{"formula": "IrLa₄SeS₂", "sg": "#10", "xc": "r2SCAN+rVV10", "cell volume (8 atoms) [Å³]": 213.6}
{"formula": "Sn2O", "sg": "P4/nmm", "xc": "r2SCAN+rVV10", "cell volume [Å³]": 123.4, "number of atoms in the cell": 6}
{"formula": "ordered ZnS₀.₈Se₀.₂", "sg": "#44", "xc": "PBE", "cell volume (20 atoms) [Å³]": 424.0}
{"formula": "AlNi₆Mo", "sg": "#123", "xc": "r2SCAN+rVV10", "cell volume (8 atoms) [Å³]": 89.37}
{"formula": "Ag3Zn3Al2", "sg": "C2/m", "xc": "MACE-MPA-0 (machine-learned potential)", "cell volume (Z = 2) [Å³]": 264.8}
{"formula": "ordered Cd₀.₅Hg₀.₅S₀.₅Se₀.₅", "sg": "#156", "xc": "PBEsol+D3", "cell volume [Å³]": 102.3, "number of atoms in the cell": 4}
{"formula": "Al₂ZnBa", "sg": "#160", "xc": "r²SCAN", "cell volume (hexagonal axes) [Å³]": 312.8, "number of formula units Z": 3}
{"formula": "AuZnNi₈Sc₂", "sg": "#115", "xc": "r²SCAN", "cell volume (12 atoms) [Å³]": 152.2, "volume per atom [Å³]": 12.69}
{"formula": "MgMoO2(SeO4)", "sg": "P21212", "xc": "r2SCAN+U", "cell volume [Å³]": 227.9, "number of atoms in the cell": 18}
{"formula": "Ga₂Zn₂Mn₃", "sg": "#12", "xc": "r²SCAN", "cell volume (14 atoms) [Å³]": 200.6, "volume per atom [Å³]": 14.33}
{"formula": "PtLaBN", "sg": "#129", "xc": "PBE", "cell volume (Z = 2) [Å³]": 116.9}
{"formula": "MnCr₃Ta₂", "sg": "#65", "xc": "PBEsol", "cell volume (Z = 2) [Å³]": 158.6}
{"formula": "Cd₃I₄BrCl", "sg": "#59", "xc": "r2SCAN+rVV10", "cell volume (Z = 2) [Å³]": 593.6}
{"formula": "Rh₃RuMn₂Ge₂", "sg": "#129", "xc": "r²SCAN", "cell volume (16 atoms) [Å³]": 218.1}
{"formula": "Ni₃CaSiGe₃O₁₂", "sg": "#148", "xc": "r²SCAN", "cell volume (hexagonal axes) [Å³]": 551.6, "number of atoms in the cell": 60}
{"formula": "AlMn₂BiPbO₈", "sg": "#8", "xc": "r2SCAN+rVV10", "cell volume (Z = 2) [Å³]": 324.0, "volume per atom [Å³]": 12.46}